First-principles data

According to SevenNet-0 (machine-learned potential), CsRbTeSe$_{4}$ (Cm, No. 8) (remark: doubtful: it relaxed to a cell whose proportions differ from the given one's by over 8%) has a conventional cell volume of 520.6 Å³ and a number of atoms in the cell of 14.
At the r²SCAN+rVV10 level, ordered Ba$_{0.5}$Sr$_{0.5}$As (P$\bar{6}$2m, No. 189) shows a conventional cell volume of 397.8 Å³, a number of atoms in the cell of 12 and a volume per atom of 33.15 Å³.
According to HSE, Y$_{2}$Ni$_{3}$ZnGe$_{4}$ (P$\bar{4}$m2, No. 115) has a conventional cell volume of 162.3 Å³ and a number of atoms in the cell of 10.
According to PET-OMAD-S (machine-learned potential), RbNaSc2S4 (P-6m2) has a conventional cell volume (8 atoms) of 173.0 Å³.